Computed values

Q: What does DFT (r2SCAN) give for TiBe2Si2 [P4/mmm]?
A: The density is 3.23 g cm⁻³, the decomposition energy ΔE$_{d}$ (compound minus competing phases) is 341 meV atom⁻¹, the atomisation energy per atom is 4.33 eV atom⁻¹ and the D(E$_{F}$) is 0.37 per eV per atom.

Q: What does DFT-PBE give for TaMo$_{2}$B$_{6}$ [R$\bar{3}$m, #166]?
A: The ΔH$_{f}$ is -0.42 eV atom⁻¹.

Task: estimate the DFT-PBEsol result for V₂WCN₂ [P3m1].
Answer: C$_{33}$ 909.2 GPa, C$_{44}$ 270.4 GPa, directionally averaged bare plasma frequency 2.072 eV, free-carrier plasma energy in the ab plane 2.365 eV, c-axis Drude plasma frequency 1.300 eV and orientation-averaged ρλ product 28.97 10⁻¹⁶ Ω m²

Q: What does r2SCAN+rVV10 give for a CsMgPt$_{5}$Bi$_{2}$(001) slab [P4/mmm, #123] (another cut of the same face)?
A: The surface energy γ is 0.59 J/m2.

Task: estimate the DFT (r2SCAN) result for BiCd$_{2}$O$_{2}$(AsO$_{4}$) [Cmc2$_{1}$, #36].
Answer: net magnetization 0.00 Bohr magnetons per atom

Q: What does PBEsol with the coupling to phonons give for LiBa$_{2}$Cd [Fm$\bar{3}$m, #225]?
A: The Sommerfeld coefficient is 14.72 mJ/(mol K²).

Task: estimate the DFT (r2SCAN) result for NdNiO$_{3}$ [Pnma, #62].
Answer: density 7.56 g cm⁻³, decomposition energy ΔE$_{d}$ (compound minus competing phases) -68 meV atom⁻¹ and D(E$_{F}$) 0.11 per eV per atom

Task: estimate the r2SCAN, of the electrons alone result for Tl$_{2}$HgSnSe$_{4}$ [I$\bar{4}$2m, #121].
Answer: optical birefringence 0.233 and refractive index n 3.045

In experiments on unstrained GaSb (F-43m), the electron mobility is 0.5 m²/(V s) (300 K, pure). In experiments on unstrained GaSb (zincblende, F-43m), the hole mobility is 1000 cm²/(V s) (300 K).
Q: What does PBEsol on HSE06 bands + SOC give for zinc-blende GaSb ((110) biaxial strain, ε = +1.5%)?
A: The direction-averaged μ$_{e}$ at 300 K is 46380 cm² V⁻¹ s⁻¹, the mean electron mobility in the plane of strain at 300 K is 44650 cm² V⁻¹ s⁻¹, the out-of-plane electron mobility at 300 K under in-plane strain is 49830 cm² V⁻¹ s⁻¹, the μ$_{h}$ (300 K, directional average) is 2473 cm² V⁻¹ s⁻¹, the μ$_{h}$ (strain-plane average, 300 K) is 1124 cm² V⁻¹ s⁻¹ and the hole mobility perpendicular to the strained plane at 300 K is 5171 cm² V⁻¹ s⁻¹.

Task: estimate the PBEsol+DMFT at 600 K with a fixed double counting, paramagnetic result for CoNi$_{5}$Pt [Cm, #8] (double counting: fixed, kelvin: 600).
Answer: theoretical paramagnetic-phase band gap from dynamical mean-field theory 0.0 eV, correlation-induced mass enhancement calculated with DMFT 2.3, Sommerfeld coefficient γ per formula unit from DMFT 116.6 mJ/(mol K²), maximum single-axis long-lived local moment of the paramagnetic phase from DMFT 1.3 μB and maximum DMFT instantaneous local moment √⟨m_z²⟩ 1.78 μB

Task: estimate the DFT-PBE result for Fe$_{4}$O$_{3}$(PO$_{4}$)$_{2}$ [P$\bar{1}$, #2].
Answer: ΔH$_{f}$ -1.68 eV atom⁻¹

Task: estimate the DFT (r2SCAN) result for BaMnSbAs [Cmcm, #63].
Answer: density 5.74 g cm⁻³, atomisation energy per atom 3.53 eV atom⁻¹ and D(E$_{F}$) 0.179 per eV per atom

Q: What does PET-OMAD-S (machine-learned potential) give for MgCd$_{2}$Te$_{3}$ [I$\bar{4}$m2, #119]?
A: The C$_{44}$ is 16.56 GPa, the VRH Poisson's ratio is 0.360, the polycrystalline longitudinal sound velocity is 3.242 km s⁻¹, the transverse sound velocity v$_{t}$ of the polycrystalline aggregate is 1.517 km s⁻¹ and the θ$_{D}$ from the mean sound velocity is 157.1 K.

Experimentally, SiO2 (amorphous) has a surface ionisation energy of 9.4 eV. Experimentally, SiO2 (phase not stated) has a surface electron affinity of 0.9 eV.
Q: What does r2SCAN+rVV10 give for the (100) facet of stishovite (SiO$_{2}$) [P4$_{2}$/mnm, #136]?
A: The semilocal ionisation potential IP = E$_{vac}$ − E$_{V}$ is 8.86 eV and the surface electron affinity χ from a semilocal functional is 2.31 eV.

Task: estimate the r2SCAN+rVV10 result for Rb$_{2}$SiTeO$_{6}$ [P$\bar{3}$1c, #163].
Answer: density 4.84 g cm⁻³, decomposition energy ΔE$_{d}$ (compound minus competing phases) 93 meV atom⁻¹ and atomisation energy per atom 4.55 eV atom⁻¹

Task: estimate the r2SCAN+rVV10 result for Cs$_{3}$Ag$_{3}$C$_{16}$Cl$_{6}$ [Pm, #6].
Answer: density 3.72 g cm⁻³, decomposition energy ΔE$_{d}$ (compound minus competing phases) 50 meV atom⁻¹ and atomisation energy per atom 5.71 eV atom⁻¹

Task: estimate the DFT-PBEsol result for Zr2OsCu [P4/mmm] (+0.8% uniaxial strain along [110]) (remark: doubtful: the differences between the cells may be largely numerical noise or rounding).
Answer: DOS near E$_{F}$ (about ±0.2 eV) 0.804 states/eV per atom and mean magnitude of the group velocity on the Fermi surface 3.275 10⁵ m/s

Q: What does DFT-PBE give for zinc-blende AlP?
A: The mean atomic volume is 20.9 A^3/atom.

Q: What does the study of a defect (r2SCAN+rVV10, against HSE06's band edges, with one trapped carrier's self-interaction removed) give for a substitutional Li impurity at the Be site (Li$_{Be}$) in Be$_{3}$Te$_{2}$Br$_{2}$ [I$\bar{4}$2d, #122]?
A: The mid-gap defect formation energy in the most favourable chemical-potential limit is 0.10 eV.

Task: estimate the DFT (LDA) result for AuAgCd2 [Fm-3m].
Answer: DOS near E$_{F}$ (about ±0.2 eV) 0.238 states/eV per atom, mean magnitude of the group velocity on the Fermi surface 14.83 10⁵ m/s, arithmetic mean of the Voigt and Reuss shear moduli 19.24 GPa, E$_{VRH}$ 54.91 GPa, C$_{11}$ 126.8 GPa and C$_{12}$ 125.3 GPa

Task: estimate the DFT-PBEsol result for TiGa$_{2}$ [I4/mmm, #139].
Answer: mean atomic volume 15.8 A^3/atom

Q: What does DFT (r2SCAN) give for TaReO$_{6}$ [P4, #75]?
A: The density is 6.98 g cm⁻³ and the atomisation energy per atom is 6.33 eV atom⁻¹.

Task: estimate the DFT (r2SCAN) result for RuRh [P$\bar{3}$m1, #164].
Answer: mean atomic volume 13.6 A^3/atom

As measured, unstrained BaS3 (P-421m) has a = 6.871, c = 4.168 Å (single crystal, X-ray diffraction) and a density of 3.94 g/cm³.
Task: estimate the DFT-PBEsol result for BaS$_{3}$ [P$\bar{4}$2$_{1}$m, #113] ((110) biaxial strain, ε = -3%).
Answer: a 6.752 Å, lattice parameter c 3.986 Å, density 4.272 g cm⁻³, average nearest-neighbor distance 2.340 Å, d$_{min}$(Ba–first shell) 3.126 Å and d$_{max}$ from Ba to its first coordination shell 3.476 Å

Q: What does hybrid DFT (HSE06) give for Pb4 S1 Se1 Te2 [Pmm2, No. 25] ((001) in-plane biaxial strain of -1.6%)?
A: The theoretical direct band gap is 0.793 eV.

Q: What does r2SCAN+rVV10 give for Pb$_{2}$PoTe [R$\bar{3}$m, #166]?
A: The lowest optical phonon frequency is 27 1/cm and the highest phonon frequency at Γ with the non-analytical term correction is 111 1/cm.

Q: What does DFT (r2SCAN) give for Ag$_{7}$BiO$_{8}$ [Fm$\bar{3}$m, #225]?
A: The ΔH$_{f}$ is -0.25 eV atom⁻¹.

Q: What does r2SCAN+U give for Sr3LaMn2O8 [Amm2] (remark: the magnetic order is undecided)?
A: The largest atom-resolved magnetic moment is 3.09 μB, the J$_{s}$ is 0.44 T, the unsigned degree of spin polarisation at E$_{F}$ is 100 % and the lowest energy among non-FM spin configurations, referenced to FM is 1 meV per magnetic atom.

Task: estimate the hybrid DFT (HSE06) result for ullmannite-type IrSbSe.
Answer: theoretical band gap 1.92 eV

Task: estimate the WC result for AgLi [I4$_{1}$/amd, #141] (at the lattice parameters of AgAl).
Answer: theoretical band gap 0.00 eV

Q: What does DFT (LDA) give for GaAl3As4 [P-43m]?
A: The mean atomic volume is 22.4 A^3/atom.

Task: estimate the rVV10 result for BeTe$_{2}$ [P$\bar{4}$2$_{1}$m, #113].
Answer: exfoliation energy (E$_{exf}$) 23.6 meV/Å²